Calculations on Y3Cu2Al intermetallic (P4/mmm, No. 123) with SevenNet-l3i5 (machine-learned potential) yield a lowest zone-center optical phonon frequency (negative if imaginary) of 53.43 cm⁻¹.